DFT results

Te2SO3 (P1) by r2SCAN+rVV10 => unit-cell volume (60 atoms) 1223 Å³, volume per atom 20.38 Å³
IrPtO4 (Cmmm) by GGA-PBEsol => unit-cell volume 128.3 Å³, number of formula units Z 2, volume per atom 10.70 Å³
zinc-blende SnC (F-43m) by GGA-PBEsol => unit-cell volume 127.6 Å³, number of formula units Z 4
GaScO3 (R32) by MACE-MPA-0 (machine-learned potential) => unit-cell volume (hexagonal axes, Z = 6) 329.7 Å³
Pt4LaCa (F-43m) by r2SCAN+SOC => unit-cell volume 462.2 Å³, number of atoms in the cell 24, volume per atom 19.26 Å³
Ni4Ti2ScGe4 (Immm) by r²SCAN => unit-cell volume (22 atoms) 309.5 Å³, volume per atom 14.07 Å³
Co2Fe3 (R-3m) by SevenNet-0 (machine-learned potential) => unit-cell volume (hexagonal axes) 169.1 Å³, number of formula units Z 3
VFe3O6 (P-1) by r2SCAN+U => unit-cell volume 222.4 Å³, number of atoms in the cell 20
Mn2SrCl6 (P-31m) by r2SCAN+U+rVV10 => unit-cell volume (9 atoms) 229.5 Å³
rock salt TiC by GGA-PBE => unit-cell volume (8 atoms) 81.36 Å³, volume per atom 10.17 Å³
B2 RuTi (Pm-3m) by PET-OMat-S (machine-learned potential) => unit-cell volume 29.24 Å³, number of formula units Z 1
FeMnSi2 (Fm-3m) by PET-OMat-S (machine-learned potential) => unit-cell volume (Z = 4) 171.5 Å³